1. tungstenite (tungsten disulphide) (P63/mmc): HSE06 with spin-orbit coupling HSE06+SOC band gap indirectness (E_dir − Eg) 0.53 eV